Compound	Symmetry	Functional	Rms displacement at 298 K (Ti, a) [Å]	Rms displacement at 298 K (Ti, b) [Å]	Rms displacement at 298 K (Ti, c) [Å]	Rms displacement at 298 K (V, a) [Å]	Rms displacement at 298 K (V, b) [Å]	Rms displacement at 298 K (V, c) [Å]
TiVO4	C2/m	r²SCAN+U	0.063	0.065	0.071	0.063	0.060	0.061